Calculated properties

Hf2BeB3 (P6/mmm) by r2SCAN meta-GGA → unit cell volume (12 atoms) 126.2 Å³, volume per atom 10.52 Å³
CdSnGeSb2 (Imma) by r2SCAN+rVV10 → unit cell volume 641.4 Å³, number of atoms in the cell 20, volume per atom 32.07 Å³